Calculated properties

With r2SCAN+rVV10, we obtain for 1T-PdSe2 (P-3m1) a free-carrier plasma energy without interband screening of 4.52 eV, a smallest principal Drude plasma energy ħω_p of 4.22 eV, a Q_LSP (−ε′/ε″) at 633 nm of 0.29, an absorptance averaged over the solar spectrum in the opaque limit of 32 % and a luminous transmittance T_lum for a 10 nm thin film of 16 %.